First-principles data

GGA-PBEsol predicts that a S$_\text{i}^{0}$ center in RbAlS$_2$ (#5) (32-atom supercell) has a theoretical widest gap in the density of states around E$_F$ of 2.972 eV and a theoretical electronic gap between occupied and empty levels of 2.972 eV. r2SCAN+rVV10 gives MgScS$_2$ (#227) a volume per atom of 17.5 Å³/atom. r²SCAN predicts that BaAg$_3$Sn (#74) has a number of 5p electrons per tin atom in filled states of 3.6 and an occupied Sn 5p band centre relative to E$_F$ of -2.34 eV. r2SCAN+rVV10 predicts that amorphous Al61Zr25Ti14 oxide (remark: a learned potential made the glass; this method failed its lab check; its conductivities tend to be low) has an Allen-Feldman thermal conductivity at 600 K of 1.46 W m⁻¹ K⁻¹. r²SCAN gives Au$_6$GaAl (#139) a number of 5d electrons per gold atom in filled states of 9.7, an occupied Au 5d band centre relative to E$_F$ of -4.70 eV, a number of 4s electrons per gallium atom in filled states of 1.4, an occupied Ga 4s band centre relative to E$_F$ of -6.20 eV, a number of 4p electrons per gallium atom in filled states of 2.3 and an occupied Ga 4p band centre relative to E$_F$ of -4.42 eV. HSE predicts that a Ni$_\text{Cu}$ center in Cu$_2$HgSiS$_4$ (#31) has a donor level (0/+1) above E$_v$ of 0.58 eV and a donor level (0/+1) below E$_c$ of 1.06 eV. r²SCAN gives Ti$_2$TaZn$_2$ (#139) a Curie–Weiss temperature of 169 K. r2SCAN+U predicts that Ca2CrRuO6 (P21/c) has a first-order pressure coefficient of the electronic gap of -7.6 meV/GPa, a theoretical V(dE_g/dV) of 1.41 eV, a theoretical slope of the minimum direct gap vs. ln(V/V$_0$) of 1.40 eV, a slope of ln(magnetic moment) vs. ln(volume) of 0.47 and a bulk modulus B of 185 GPa. r2SCAN, against HSE06's band edges gives a Vac$_\text{Bi}$ center in BaBi$_2$O$_6$ (#162) a donor ionization energy of 1.19 eV and a depth of the defect's deepest level from the nearer band edge of 1.19 eV. r2SCAN+rVV10 predicts that Na$_3$W$_2$O$_7$ (#136) has a lowest principal plasma energy of 0.27 eV, a ratio of the second-largest to the largest principal plasma energy of 1, a solar absorptivity of a planar surface of 65 %, a luminous transmittance in daylight (10 nm film) of 97 %, a quasi-static Q$_{LSPR}$ (−ε$_1$/ε$_2$) at 633 nm of 0.00 and a reflectance at 633 nm of 6 %. r²SCAN predicts that InTa$_3$N$_4$ (#221) has a mean interband contribution to Im ε between 800 and 2500 nm of 43.8, a ⟨σ$_{abs}$⟩/V over the 700–1350 nm band for a small sphere in H₂O of 0.99 μm² per μm³ and a ⟨σ$_{abs}$⟩/V over the 400–700 nm band for a small sphere in H₂O of 38.2 μm² per μm³. r2SCAN+U+rVV10 gives CsCuMn$_2$I$_8$ (#147) a Cu 3d contribution to N(E$_F$) in states per eV per Cu atom of 0.49, a Mn 3d contribution to N(E$_F$) in states per eV per Mn atom of 0.078 and an I 5p contribution to N(E$_F$) in states per eV per I atom of 0.45.